When the (110) surface plane of NiTi2O5 (Cmcm) (terminated by 2 O over O, from the bulk band edges) is calculated with HSE06, the conduction band minimum below the vacuum level is 3.77 eV.
We ran r2SCAN on KNO3 (R3m) and found that its principal EFG component Vzz at the K site is 1.53 ×10²¹ V/m², its K quadrupolar asymmetry parameter ηQ is 0.00, its K NQCC (absolute value) is 2.23 MHz, its highest NQR transition frequency for K is 1.12 MHz, its principal EFG component Vzz at the N site is -0.049 ×10²¹ V/m² and its N quadrupolar asymmetry parameter ηQ is 0.00.